DFT results

Formula	Symmetry	Theory	Result
Sr2CrWO6	I4/mmm	r2SCAN+U	abs(m_spin) on Cr (SOC) 2.32 μB; abs(m_spin) on W (SOC) 0.39 μB
Bi4 Eu3 Li4	Immm, #71	r2SCAN+rVV10	abs(m_spin) on Eu (SOC) 6.85 μB; net spin magnetisation including spin-orbit coupling 20.77 μB per formula unit
Ba2 Ce1 Pa1 S6	P2₁/c, #14	r2SCAN+rVV10	abs(m_spin) on Ce (SOC) 0.98 μB; net spin magnetisation including spin-orbit coupling 0.99 μB per formula unit
YbMnRhGe2	I-4m2	r2SCAN	abs(m_spin) on Yb (SOC) 0.09 μB; abs(m_spin) on Mn (SOC) 3.49 μB
Mn1 Sc3 Te2 Zr3	P-62m, #189	r2SCAN	abs(m_spin) on Zr (SOC) 0.17 μB; abs(m_spin) on Mn (SOC) 3.29 μB
BaSrBiMgO6	F-43m	r2SCAN	abs(m_spin) on O (SOC) 0.17 μB; net spin magnetisation including spin-orbit coupling 1.00 μB per formula unit
Br6 Ca1 K1 Np1	P-31c, #163	r2SCAN+U	abs(m_spin) on Np (SOC) 3.65 μB; net spin magnetisation including spin-orbit coupling 3.88 μB per formula unit
Ag3 Br6 I2 Os1	C2/m, #12	r2SCAN+rVV10	abs(m_spin) on Os (SOC) 1.13 μB
Br2 Cs2 I4 Ta1	C2/m, #12	r2SCAN+rVV10	abs(m_spin) on Ta (SOC) 0.56 μB
Ba3 La1 O9 Pu2	C2/m, #12	r2SCAN	abs(m_spin) on Pu (SOC) 2.95 μB
KAm2F8	C2/m	r2SCAN	abs(m_spin) on Am (SOC) 4.82 μB; net spin magnetisation including spin-orbit coupling 10.64 μB per formula unit
In1 Ir1 O6 Sr1	P-31c, #163	r2SCAN	abs(m_spin) on Ir (SOC) 0.67 μB; net spin magnetisation including spin-orbit coupling 1.81 μB per formula unit
Fe2 Ga1 Pt1	F-43m, #216	r2SCAN	abs(m_spin) on Pt (SOC) 0.25 μB; net spin magnetisation including spin-orbit coupling 5.55 μB per formula unit
FrCrN2	Fd-3m	r2SCAN	abs(m_spin) on Cr (SOC) 1.02 μB; abs(m_spin) on N (SOC) 0.16 μB; net spin magnetisation including spin-orbit coupling 1.00 μB per formula unit
Cu1 Li2 O8 W2	P-1, #2	r2SCAN	abs(m_spin) on Cu (SOC) 0.69 μB
HfNbMn	Imma	r2SCAN	abs(m_spin) on Mn (SOC) 2.96 μB
Fe5 Pt4	I4/mmm, #139	r2SCAN	abs(m_spin) on Fe (SOC) 3.19 μB; abs(m_spin) on Pt (SOC) 0.37 μB; net spin magnetisation including spin-orbit coupling 16.88 μB per formula unit
Ac3 Cl3 Np1 O6	P6₃/m, #176	r2SCAN	abs(m_spin) on Np (SOC) 0.96 μB
Br5 Cl1 Rb2 Ta1	I4mm, #107	r2SCAN+rVV10	abs(m_spin) on Ta (SOC) 0.51 μB
Ni1 Pt3 Ti1	C2/m, #12	r2SCAN	abs(m_spin) on Ni (SOC) 0.65 μB; net spin magnetisation including spin-orbit coupling 0.76 μB per formula unit
Au1 Fe5 Pt4	P4/mmm, #123	r2SCAN	abs(m_spin) on Fe (SOC) 3.25 μB; abs(m_spin) on Pt (SOC) 0.39 μB; net spin magnetisation including spin-orbit coupling 17.26 μB per formula unit
Sr2NiIrO6	P1	r2SCAN+U	abs(m_spin) on Ni (SOC) 1.68 μB; abs(m_spin) on Ir (SOC) 1.05 μB; abs(m_spin) on O (SOC) 0.17 μB
Ba2 Mn1 Te3	Pnma, #62	r2SCAN+rVV10	abs(m_spin) on Mn (SOC) 4.30 μB
O12 Pu3 Rb2 Ru1	P2, #3	r2SCAN	abs(m_spin) on Ru (SOC) 1.35 μB; net spin magnetisation including spin-orbit coupling 9.57 μB per formula unit